Calculated properties

Crystal & Symmetry & Case & Method & Work function [eV] \\
\hline
(210)-oriented TaRuSi surface & Pnma & - & r²SCAN & 4.7 \\
(100)-oriented BaAl$_{2}$Sn$_{2}$ surface & P4/nmm & film thickness 7.6 Å & r²SCAN & 3.7 \\
(001)-oriented Rb$_{6}$Au$_{2}$Se surface & Immm & - & r²SCAN+rVV10 & 2.3 \\
(11-20)-oriented CrRh$_{3}$ surface & P-6m2 & film thickness 5.3 Å & r²SCAN+rVV10 & 4.6 \\
(11-22)-oriented Zr$_{6}$N surface & P-3m1 & - & r²SCAN & 3.1 \\
NbPtGe & Pnma & (010) surface, 7.9 Å film & v2-sregTM & 4.5 \\
(110)-oriented Ba$_{3}$Nb$_{16}$O$_{23}$ surface & Cmmm & terminated by O over Ba and NbO & r²SCAN & 2.5 \\
(001)-oriented Ba$_{2}$Pd$_{5}$In$_{4}$ surface & Fmmm & terminated by 2 Pd over Ba & r²SCAN & 3.9 \\
Sr8Mn2FeN8 & C2/m & (100) surface, ending in Sr over N and Sr & r²SCAN & 2.5 \\
(110)-oriented ordered CuS$_{0.5}$Te$_{0.5}$ surface & I-42d & film thickness 7.7 Å & r²SCAN & 5.4 \\
(10-10)-oriented MgYPd surface & P-62m & film thickness 6.4 Å & r²SCAN & 3.1 \\
(11-21)-oriented YCuAl surface & P-62m & terminated by Al over Cu & r²SCAN & 4.0 \\
(110)-oriented B2 YZn surface & Pm-3m & - & r²SCAN & 3.6 \\
(0001)-oriented Th$_{5}$Bi$_{3}$ surface & P6$_{3}$/mcm & terminated by 2 Th over Th$_{3}$Bi$_{3}$ & r²SCAN+rVV10 & 3.1 \\
(010)-oriented ScZnSn surface & Pnma & film thickness 8.6 Å & r²SCAN+D3(BJ)-ATM & 4.3 \\
Sc$_{4}$Ru$_{3}$Si & - & (110) film, film thickness ~9 Å, plane indexed on the ordered lattice, Ir replacing the outermost Ru atoms & GGA-PBEsol & 4.2 \\
(110)-oriented TiMo$_{5}$Si$_{2}$ surface & P-4m2 & terminated by half a layer of Si over 2 Mo & r²SCAN & 4.6 \\
CrB-type HfAl & Cmcm & (041) surface & r²SCAN & 4.4 \\
Ti6ZnTe2 & P-62m & (10-10) surface, 18.3 Å film & v2-sregTM & 3.8 \\
(001)-oriented Gd$_{2}$Re$_{3}$B$_{6}$ surface & C2/c & terminated by half a layer of Re over Gd & r²SCAN & 3.4 \\
(110)-oriented pyrite-type PdSb$_{2}$ surface & - & terminated by half a layer of Sb over PdSb & r²SCAN & 4.5 \\
Li7Sn2 & Cmmm & (100) surface, ending in 2 Li over Li3Sn & r²SCAN & 2.6 \\
(101)-oriented Sr$_{4}$Ca$_{3}$ surface & I4/mmm & film thickness 9.1 Å & r²SCAN+SOC & 2.6 \\
(211)-oriented Rh$_{2}$Te surface & Fm-3m & - & GGA-PBEsol & 4.6 \\